Computed values

formula; symmetry; functional; result
tetragonal NaNi2As2; I4/mmm; BEEF-vdW; "cell volume V (Z = 2) 171.1 Å³; volume per atom 17.11 Å³"
tetragonal Cd2SnGeAs4; P-42m; r2SCAN; "cell volume 215.1 Å³; number of formula units Z 1; volume per atom 26.88 Å³"
tetragonal chromium mononitride; I4/mmm; LDA; "unit cell volume (Z = 2) 32.43 Å³; volume per atom 8.107 Å³"
Sn2GePb; C2/m; r2SCAN; conventional cell volume (Z = 4) 533.4 Å³
rhombohedral SrCaF4; R-3m; PBEsol+D3; "unit cell volume (hexagonal axes) 261.0 Å³; number of formula units Z 3"
hcp zinc; -; PBE; volume of the unit cell (2 atoms) 30.06 Å³
SnSi3; I-42d; GFN1-xTB (tight binding); "volume of the conventional unit cell (16 atoms) 280.6 Å³; volume per atom 17.54 Å³"
cubic aluminium phosphide; -; AM05; "conventional cell volume 165.8 Å³; number of atoms in the cell 8"
monoclinic ZrSi2O6; C2/c; r²SCAN+rVV10; "conventional cell volume 457.6 Å³; number of atoms in the cell 36"
L10 CoPt; P4/mmm; HSE03; "cell volume V 28.38 Å³; number of formula units Z 1; volume per atom 14.19 Å³"
trigonal Ga5Al5C6N2; P3m1; PBEsol; "unit cell volume 210.6 Å³; number of atoms in the cell 18"
monoclinic Cd6ZnS7; Cm; Stillinger-Weber (force field); "cell volume 673.6 Å³; number of formula units Z 2; volume per atom 24.06 Å³"
rhombohedral LAO; R-3c; PET-OMAD-S (machine-learned potential); volume of the unit cell (hexagonal axes, 30 atoms) 329.2 Å³
monoclinic PdNb2S4Se2; C2/m; HSE06+D3(BJ); unit-cell volume (Z = 2) 336.5 Å³
tetragonal Rb2TaSCl5; I4mm; r2SCAN; "unit cell volume 517.3 Å³; number of formula units Z 2"
anti-Ruddlesden–Popper Ca4As2O; I4/mmm; r²SCAN+rVV10; "cell volume (14 atoms) 312.6 Å³; volume per atom 22.33 Å³"
rock-salt silver(I) bromide; Fm-3m; PBE+D3(BJ); conventional cell volume (8 atoms) 188.9 Å³
triclinic Bi10Ge4O23; P1; HSEsol; "unit cell volume 555.0 Å³; number of formula units Z 1"
orthorhombic antimony(III) oxide; Pnma; HSE06+D3; volume of the unit cell (20 atoms) 332.2 Å³
orthorhombic InGa4P5; Imm2; SevenNet-0 (machine-learned potential); "volume of the unit cell 436.8 Å³; number of formula units Z 2; volume per atom 21.84 Å³"
PtZnSi; F-43m; SevenNet-l3i5 (machine-learned potential); "unit cell volume 203.5 Å³; number of atoms in the cell 12"
orthorhombic Sr2InBi5; Cmmm; PBEsol; "volume of the unit cell 486.8 Å³; number of formula units Z 2"
rhombohedral Al2NP; R3m; BLYP; "cell volume (hexagonal axes) 193.2 Å³; number of atoms in the cell 12; volume per atom 16.10 Å³"
tetragonal yttrium tantalate; P-4m2; SevenNet-0 (machine-learned potential); "volume of the unit cell 69.64 Å³; number of atoms in the cell 6; volume per atom 11.61 Å³"